trigonal CsInBiH (space group P3m1, trigonal)
functional: AM05
conventional cell volume: 134.5 Å³
number of formula units Z: 1